Hf3O8Zr in P-1, triclinic | GGA-PBEsol | conventional cell volume: 233.7 Å³ | number of formula units Z: 2
1T-HfTe2 in P-3m1 | rVV10 | unit cell volume (Z = 1): 94.01 Å³ | volume per atom: 31.34 Å³
AgIn4Ni in P4/mmm, tetragonal | BEEF-vdW | cell volume (6 atoms): 141.5 Å³
Cl5CsIr in P2/c, monoclinic | r²SCAN+rVV10 | cell volume: 359.7 Å³ | number of atoms in the cell: 14 | volume per atom: 25.69 Å³